Calculated properties

Within DFT-r2SCAN, La3Mn4Sn4 (Immm) is found to have a maximum ρλ over the transport axes of 57.5 ×10⁻¹⁶ Ω m².
Zr3Sb(100) (I-4) (Zr-terminated, with Sb beneath) was studied in DFT-r2SCAN, where its isotropic part of the surface stress tensor (positive for tension) equals 0.7 N/m.
Ta4Co5Sb5 (I-4) was studied in DFT-HSE06, where its calculated Eg equals 1.52 eV.
Within DFT-r2SCAN, the (110) surface of Th3In5 (Cmcm) (ending in In over In and 2 Th) is found to have a surface energy per unit area of 1.20 J m⁻².
PbGa2ZrCl8 (P2/m) was studied in r2SCAN+rVV10, where its Zr–Cl nearest-neighbor distance equals 2.42 Å, its Ga–Cl nearest-neighbor distance equals 2.72 Å and its Pb–Cl nearest-neighbor distance equals 2.85 Å.
Within r2SCAN+rVV10, GaCd2AgSe4 (I-42m) is found to have a VB1–VB2 splitting of 0.10 eV.
Within DFT-HSE06, UNiBaS4 (P-1) is found to have a calculated Eg of 1.49 eV.
Pd6CuTe (C2/m) was studied in DFT-r2SCAN, where its net spin moment equals 0.00 Bohr magnetons per atom.
Within DFT-r2SCAN, Sr5Ga2Ge (I4/mcm) is found to have a principal EFG component Vzz at the Ga site of -6.94 ×10²¹ V/m², an electric field gradient asymmetry η at the gallium nucleus of 0.10, an absolute value of eQV_zz/h at the gallium nucleus of 28.7 MHz, a highest Ga NQR frequency of 14.4 MHz, a principal EFG component Vzz at the Ge site of 1.19 ×10²¹ V/m² and an electric field gradient asymmetry η at the germanium nucleus of 0.00.
Zn4SrGe3 (P4/mmm) was studied in MACE-MPA-0 (machine-learned potential), where its lowest optical phonon frequency at Γ (imaginary shown as negative) equals 15.02 1/cm.
Within DFT-r2SCAN, Ir2EuBa7O12 (R32) is found to have a Ba 5p orbital occupancy per atom of 5.8, a band center ε_5p − E_VBM of occupied Ba states of -12.24 eV, a Eu 5d orbital occupancy per atom of 1.1, a band center ε_5d − E_VBM of occupied Eu states of -3.59 eV, a Eu 4f orbital occupancy per atom of 6.4 and a band center ε_4f − E_VBM of occupied Eu states of -0.70 eV.
Ru3Ba2O8(110) (C2/m) was studied in DFT-r2SCAN, where its surface energy per unit area equals 0.77 J m⁻².
FeLiGe2O6 (C2/c) was studied in r2SCAN+U, where its density of states effective mass for electrons equals 16 m0, its CB effective density of states at room temperature equals 1.6e+21 cm⁻³, its energy offset of the next same-spin conduction band equals 0.00 eV, its hole effective mass mh* equals 3.2 m0, its mdh* equals 4.0 m0 and its effective density of states in the valence band at room temperature equals 2e+20 cm⁻³.
Within DFT-HSE06, Na5AsS4Cl2 (Amm2) is found to have a calculated Eg of 3.22 eV.
D019 Fe3Sn (P63/mmc) (+5.4% shear strain between [11-20] and [0001]) was studied in DFT-r2SCAN, where its average nearest-neighbor distance equals 2.542 Å and its maximum distance from Fe to its first-shell neighbors equals 3.019 Å.
Interstitial O in Ba2MgB6O12 (R-3) was studied in r2SCAN with HSE06 band edges (remark: further charges may be stable), where its number of unpaired electrons in the +2 charge state equals 0.00, its number of unpaired electrons in the +1 charge state equals 1, its number of unpaired electrons in the 0 charge state equals 0.00 and its number of unpaired electrons in the -2 charge state equals 0.00.
Within DFT-HSE06, Yb2Pt2Pb (P4/mbm) is found to have a calculated Eg of 0.00 eV.
Within r2SCAN+U, KAgUCl6 (P-31c) is found to have an average Bader volume of K of 22.4 Å3, an average Bader volume of Ag of 19.8 Å3, an average Bader volume of U of 19.0 Å3 and an average Bader volume of Cl of 34.7 Å3.
A random mixed crystal of Cd0.125Ge0.875Se (Pnma) was studied in r2SCAN+rVV10 (remark: The cell didn't keep the structure that is given, since its atoms moved up to 1.0 Å from their sites, the atoms of one kind of site moved 0.71 Å together and it was strained by 10%, so its values are those of a distorted form), where its average Ge–Se bond length equals 2.55 Å and its average Cd–Se bond length equals 2.69 Å.
Y6SiTe3S2 (C2/m) was studied in r2SCAN+rVV10, where its volume per atom equals 25.6 Å³ per atom.
CuPdBaSi (R3m) was studied in DFT-r2SCAN, where its hyperbolic spectral bandwidth Δ(ħω) equals 0.48 eV and its average interband dielectric loss factor ε″ over the 800–2500 nm band equals 16.
Within DFT-HSE06, SnPb2S3 (I4/mmm) (remark: doubtful: it includes the strain energy of another functional's geometry) is found to have a heat of formation of -0.49 eV atom⁻¹.
Within DFT-r2SCAN, Ni2LaSrP2 (P-3m1) is found to have a bare intraband plasma frequency ħω_p of 3.55 eV, a smallest principal value of unscreened ħω_p of 0.81 eV, an energy of the lowest-lying plasmon of 2.41 eV, a width of the transparent region above the plasmon frequency of 0.00 eV, an opaque-surface solar absorptance α_sol of 52 % and a fraction of daylight transmitted by a 10-nm-thick film of 44 %.
SnAgCu (P4/nmm) was studied in WC, where its density of states N(E) averaged over approximately EF ± 0.2 eV equals 0.395 states/eV per atom.
HfCrCa2O6 (P21/c) was studied in DFT-HSE06, where its size of the largest magnetic moment inside any chromium atomic sphere equals 1.70 μB.
Ru5Zr2MgSi2 (P4/mbm) was studied in DFT-r2SCAN, where its real part ε1 of the complex permittivity for 633 nm light equals 9.5 and its imaginary part of the dielectric constant at a wavelength of 633 nm equals 22.
Within DD-RSH-CAM, interstitial Cl in diamond-cubic Ge (Fd-3m) is found to have a trap level Et − Ev (+/0) of 0.69 eV and a trap depth Ec − Et (+/0) of 0.00 eV.
amorphous Si87Ge13 oxide was studied in r2SCAN with HSE06's shift (remark: a learned potential made the glass), where its calculated E_Tauc equals 6.184 eV and its n at 633 nm equals 1.498.
LaCa2NaO4 (P2/m) was studied in r2SCAN shifted to the HSE06 gap, where its zero-frequency electronic refractive index equals 1.86, its ε∞ equals 3.46, its n(589 nm) equals 1.89, its long-wavelength birefringence equals 0.059, its birefringence (λ = 589 nm) equals 0.063 and its Abbe number (νd) equals 37.
Within DFT-r2SCAN, Mn2SrAsP (I4mm) (at T = 300 K) is found to have a force from third-order IFCs as % of that from second-order IFCs at classical thermal displacements of 20, a 100 × τ_4ph⁻¹/τ_total⁻¹ for heat-carrying modes of 15 and a 100 × κC/(κP + κC) of 2.
Co4TaSc3 (Pmmm) was studied in r2SCAN with spin–orbit coupling, where its spin magnetization μ₀M equals 0.22 T.
Within DFT-PBEsol, Al2Cu3Co3 (Amm2) (remark: doubtful) is found to have a net spin moment of 0.29 Bohr magnetons per atom.